{"compound": "SrTiO₃(110)/HfGeTe₄(010)", "method": "r2SCAN+rVV10", "work of separation per unit area [J/m^2]": 0.36, "shortest nearest-neighbor distance across the interface [Å]": 2.78, "potential step due to the interface dipole [eV]": 0.04}
{"compound": "P213 CoSi(111) on R-3m La2GeI2(0001)", "method": "r2SCAN+rVV10", "remark": "this method failed a lab check: work of separation", "work of separation per unit area [J/m^2]": 0.57}
{"compound": "P63mc CdS(10-10) on Pmc21 AlInN2(110) [wurtzite (10-10)]", "method": "r2SCAN+rVV10", "work of separation per unit area [J/m^2]": 0.976, "shortest nearest-neighbor distance across the interface [Å]": 1.80, "potential step due to the interface dipole [eV]": 1.13}
{"compound": "Ca₃WO₆(101̄)/Cu₃TaTe₄(110)", "method": "r2SCAN+rVV10", "work of separation per unit area [J/m^2]": 0.967, "shortest nearest-neighbor distance across the interface [Å]": 2.05, "potential step due to the interface dipole [eV]": 0.301}
{"compound": "I4/mmm TiGa3(101) on P42/mnm TaO2(100)", "method": "r2SCAN+rVV10", "work of separation per unit area [J/m^2]": 1.87, "shortest nearest-neighbor distance across the interface [Å]": 2.02, "contact potential difference Φ(TiGa₃) − Φ(TaO₂) [eV]": -0.233}
{"compound": "rhombohedral Al₂O₃(0001)/Ba₃V₂O₈(0001)", "method": "r2SCAN+rVV10", "work of separation per unit area [J/m^2]": 1.56, "shortest nearest-neighbor distance across the interface [Å]": 1.83, "potential step due to the interface dipole [eV]": 2.69}
{"compound": "interface between Cu(001) and CrB-type VB(111)", "method": "r2SCAN+rVV10", "interface separation energy [J/m^2]": 3.82, "effective work of adhesion min(W_sep, 2γ_metal) [J/m^2]": 3.82, "Young–Dupré contact angle [degrees]": 27, "interfacial distance [Å]": 1.61}
{"compound": "ferroelectric orthorhombic ZrO₂(110)/SrBi₂O₄(100)", "method": "r2SCAN+rVV10", "work of separation per unit area [J/m^2]": 0.767, "shortest nearest-neighbor distance across the interface [Å]": 2.16, "potential step due to the interface dipole [eV]": 1.29}
{"compound": "hexagonal MoS₂(0001)/K₂SO₄(100)", "method": "r2SCAN+rVV10", "work of separation per unit area [J/m^2]": 0.183, "shortest nearest-neighbor distance across the interface [Å]": 3.26, "potential step due to the interface dipole [eV]": 0.213}
{"compound": "Ca₄As₂O(001)/BPO₄(100)", "method": "r2SCAN+rVV10", "work of separation per unit area [J/m^2]": 0.34, "shortest nearest-neighbor distance across the interface [Å]": 2.45, "potential step due to the interface dipole [eV]": 0.48}
{"compound": "CuScO₂(112̄0)/TiO₂(112) (I4₁/amd)", "method": "r2SCAN+rVV10", "work of separation per unit area [J/m^2]": 1.16, "shortest nearest-neighbor distance across the interface [Å]": 1.88, "potential step due to the interface dipole [eV]": -1.65}
{"compound": "YB₄(100)/Ag₂O₃(110)", "method": "r2SCAN+rVV10", "remark": "this method failed a lab check: work of separation", "work of separation per unit area [J/m^2]": 5.86}
{"compound": "Pbam Ti9Se2(010) on Fddd TiSi2(001)", "method": "r2SCAN+rVV10", "work of separation per unit area [J/m^2]": 2.64, "shortest nearest-neighbor distance across the interface [Å]": 2.51, "contact potential difference Φ(Ti₉Se₂) − Φ(TiSi₂) [eV]": 0.392}
{"compound": "Ti₃O(0001)/Hf₃Te₂(001)", "method": "r2SCAN+rVV10", "work of separation per unit area [J/m^2]": 2.11, "shortest nearest-neighbor distance across the interface [Å]": 2.68, "contact potential difference Φ(Ti₃O) − Φ(Hf₃Te₂) [eV]": 0.59}
{"compound": "IrSi(010)/Na₂PtO₂(011)", "method": "r2SCAN+rVV10", "remark": "this method failed a lab check: work of separation", "work of separation per unit area [J/m^2]": 0.743}
{"compound": "P-3m1 Sc2C(0001) on Fddd RuGa2(111)", "method": "r2SCAN+rVV10", "remark": "this method failed a lab check: work of separation", "work of separation per unit area [J/m^2]": 2.88}
{"compound": "F-43m GaSb(100) on Pm-3m SrTiO3(100)", "method": "r2SCAN+rVV10", "work of separation per unit area [J/m^2]": 0.779, "shortest nearest-neighbor distance across the interface [Å]": 2.01, "potential step due to the interface dipole [eV]": 0.666}
{"compound": "interface between Ru(0001) and rock salt-type MgO(110)", "method": "r2SCAN+rVV10", "remark": "this method failed a lab check: a work of adhesion's change between two substrates", "interface separation energy [J/m^2]": 2.26, "effective work of adhesion min(W_sep, 2γ_metal) [J/m^2]": 2.26, "Young–Dupré contact angle [degrees]": 108}
{"compound": "HoS(100)/TaSi₂(101̄1)", "method": "r2SCAN+rVV10", "work of separation per unit area [J/m^2]": 1.84, "shortest nearest-neighbor distance across the interface [Å]": 2.80, "contact potential difference Φ(HoS) − Φ(TaSi₂) [eV]": -2.63}
{"compound": "NbIr₃(100)/AgBr(100)", "method": "r2SCAN+rVV10", "remark": "this method failed a lab check: work of separation", "work of separation per unit area [J/m^2]": 1.81}
{"compound": "P-4m2 InGaP2(001) [zincblende (100)] on I4mm Pb2ZrTiO6(110) [perovskite (100)]", "method": "r2SCAN+rVV10", "work of separation per unit area [J/m^2]": 1.28, "shortest nearest-neighbor distance across the interface [Å]": 1.88, "potential step due to the interface dipole [eV]": 0.96}
{"compound": "VIr₃(111)/SrPd₂(111)", "method": "r2SCAN+rVV10", "work of separation per unit area [J/m^2]": 2.96, "shortest nearest-neighbor distance across the interface [Å]": 2.73, "contact potential difference Φ(VIr₃) − Φ(SrPd₂) [eV]": 2.48}
{"compound": "Pd(111)/VRh₃(111)", "method": "r2SCAN+rVV10", "work of separation per unit area [J/m^2]": 4.58, "shortest nearest-neighbor distance across the interface [Å]": 2.67, "contact potential difference Φ(Pd) − Φ(VRh₃) [eV]": 0.240}
{"compound": "BaSe(100)/orthorhombic BaTiO₃(100)", "method": "r2SCAN+rVV10", "work of separation per unit area [J/m^2]": 0.670, "shortest nearest-neighbor distance across the interface [Å]": 2.68, "potential step due to the interface dipole [eV]": -0.560}
{"compound": "MoSe₂(0001)/Cu₂O(111)", "method": "r2SCAN+rVV10", "work of separation per unit area [J/m^2]": 0.65, "shortest nearest-neighbor distance across the interface [Å]": 2.42, "potential step due to the interface dipole [eV]": -0.24}
{"compound": "Fe₂B(101)/Rb₂HgO₂(001)", "method": "r2SCAN+rVV10", "remark": "this method failed a lab check: work of separation", "work of separation per unit area [J/m^2]": 0.93}
{"compound": "Mo₃B₂(100)/Co₂Al₉(001), fit 2", "method": "r2SCAN+rVV10", "work of separation per unit area [J/m^2]": 5.04, "shortest nearest-neighbor distance across the interface [Å]": 2.11, "contact potential difference Φ(Mo₃B₂) − Φ(Co₂Al₉) [eV]": -0.495}
{"compound": "F-43m ZnS(110) on F-43m AlSb(110)", "method": "r2SCAN+rVV10", "work of separation per unit area [J/m^2]": 0.453, "shortest nearest-neighbor distance across the interface [Å]": 2.32, "potential step due to the interface dipole [eV]": 0.210}
{"compound": "KI(100)/La₃TaO₇(100)", "method": "r2SCAN+rVV10", "work of separation per unit area [J/m^2]": 0.578, "shortest nearest-neighbor distance across the interface [Å]": 2.42, "potential step due to the interface dipole [eV]": 1.99}
{"compound": "interface between Bi(0001) and rock salt-type VN(110)", "method": "r2SCAN+rVV10", "interface separation energy [J/m^2]": 1.27, "effective work of adhesion min(W_sep, 2γ_metal) [J/m^2]": 0.62, "Young–Dupré contact angle [degrees]": 0, "interfacial distance [Å]": 2.34}
{"compound": "Pm-3m ScAl3(111) on Pm-3m NbO(100), fit 2", "method": "r2SCAN+rVV10", "work of separation per unit area [J/m^2]": 2.92, "shortest nearest-neighbor distance across the interface [Å]": 2.41, "contact potential difference Φ(ScAl₃) − Φ(NbO) [eV]": 0.861}
{"compound": "CoSi₂(111)/MgSe(100)", "method": "r2SCAN+rVV10", "remark": "this method failed a lab check: work of separation", "work of separation per unit area [J/m^2]": 0.63}